DFT results

tetragonal rutile SnO<sub>2</sub> / rigid-ion Morse (force field) / cell volume V (Z = 2): 71.80 Å³
KLiCdSe2 (space group I-4m2) / PET-OMAD-S (machine-learned potential) / cell volume V (Z = 2): 250.7 Å³
Zr<sub>3</sub>Sc<sub>2</sub>N<sub>6</sub> (space group C2/m) / DFT-r2SCAN / cell volume V: 281.6 Å³ / number of formula units Z: 2
RhMn<sub>4</sub>La<sub>2</sub>B<sub>4</sub> (space group Fmmm) / MACE-MPA-0 (machine-learned potential) / cell volume V (Z = 4): 588.0 Å³
HfTeH<sub>2</sub> (space group R3m) / SevenNet-l3i5 (machine-learned potential) / cell volume V (hexagonal axes, Z = 3): 176.3 Å³
Fe<sub>5</sub>O<sub>4</sub>H<sub>4</sub>F<sub>6</sub> (space group P-1) / r²SCAN+U / cell volume V (Z = 1): 193.8 Å³
La<sub>4</sub>SiO<sub>8</sub> (space group C2/m) / DFT-PBEsol / cell volume V: 416.9 Å³ / number of formula units Z: 2
Sr3CaO4 (space group Pm-3m) / DFT-r2SCAN / cell volume V (8 atoms): 131.2 Å³ / volume per atom: 16.40 Å³
Mo<sub>2</sub>Nb<sub>3</sub>Ta (space group P-3m1) / PET-MAD-S 1.6 (machine-learned potential) / cell volume V: 103.4 Å³ / number of formula units Z: 1
Mn3Ga2VO8 (space group C2/m) / PBE+U / cell volume V (Z = 2): 320.6 Å³
CuRh3 (space group I4/mmm) / DFT-HSE06 / cell volume V: 105.1 Å³ / number of atoms in the cell: 8
ZnLa<sub>2</sub>O<sub>2</sub> (space group I4/mmm) / DFT-r2SCAN / cell volume V: 219.1 Å³ / number of formula units Z: 2
LiPd6Te (space group Fm-3m) / DFT-r2SCAN / cell volume V: 496.0 Å³ / number of formula units Z: 4
In<sub>2</sub>NiBa<sub>7</sub> (space group Imm2) / DFT-r2SCAN / cell volume V: 2045 Å³ / number of atoms in the cell: 40
D023 ZrAl3 (space group I4/mmm) / r²SCAN-L / cell volume V: 273.8 Å³ / number of formula units Z: 4
hcp Pd (space group P6<sub>3</sub>/mmc) / PET-OMat-S (machine-learned potential) / cell volume V (2 atoms): 30.77 Å³
TiNi3 (space group R-3m) / PET-OMat-S (machine-learned potential) / cell volume V (hexagonal axes, Z = 9): 420.0 Å³ / volume per atom: 11.67 Å³
cubic perovskite NbCaO<sub>3</sub> (space group Pm-3m) / DFT-r2SCAN / cell volume V: 63.86 Å³ / number of atoms in the cell: 5
bertrandite Be<sub>4</sub>Si<sub>2</sub>O<sub>9</sub>H<sub>2</sub> / MS2 / cell volume V (Z = 4): 602.5 Å³
Cd<sub>2</sub>Pd<sub>5</sub>Cu (space group I4/mmm) / SevenNet-l3i5 (machine-learned potential) / cell volume V (Z = 2): 257.5 Å³ / volume per atom: 16.09 Å³
Sn3Si5 (space group P3m1) / GFN1-xTB (tight binding) / cell volume V: 201.5 Å³ / number of formula units Z: 1
Sr2NiO3F (space group P4/nmm) / PET-OMat-S (machine-learned potential) / cell volume V: 195.6 Å³ / number of atoms in the cell: 14 / volume per atom: 13.97 Å³
GaAg<sub>2</sub>Y<sub>3</sub> (space group P4/mmm) / rev-vdW-DF2 / cell volume V (Z = 1): 139.8 Å³
cubic Ag<sub>2</sub>O / WC / cell volume V: 106.2 Å³ / number of atoms in the cell: 6
CdTe / PET-MAD-S 1.6 (machine-learned potential) / cell volume V: 281.6 Å³ / number of formula units Z: 4
tetragonal LiTlPdF6 (space group P4_2nm) / DFT-r2SCAN / cell volume V: 241.0 Å³ / number of formula units Z: 2
tetragonal HfO<sub>2</sub> / DFT-r2SCAN / cell volume V (Z = 2): 66.56 Å³
RuNbAs (space group F-43m) / r²SCANh / cell volume V: 207.0 Å³ / number of atoms in the cell: 12 / volume per atom: 17.25 Å³
SnZnO<sub>2</sub> (space group P4/nmm) / MACE-MPA-0+D3(BJ) (machine-learned potential) / cell volume V (Z = 2): 118.9 Å³
ZrAg<sub>3</sub>LiSe<sub>4</sub> (space group P-43m) / LDA+U / cell volume V: 216.8 Å³ / number of formula units Z: 1
IrCuF<sub>6</sub> (space group P-1) / DFT-r2SCAN / cell volume V: 97.20 Å³ / number of atoms in the cell: 8
matlockite PbFCl (space group P4/nmm) / DFT-PBE / cell volume V: 128.5 Å³ / number of atoms in the cell: 6